Simulation summary

* chalcopyrite CuGaTe2: AMSET without the carriers' screening of phonons (r2SCAN's bands fitted to HSE06's, with spin-orbit coupling) thermoelectric power from AMSET for 10¹⁹ electrons/cm³ at 900 K -302 uV/K, polar optical phonon scattering rate of electrons in the pure crystal at 900 K 38.2 per ps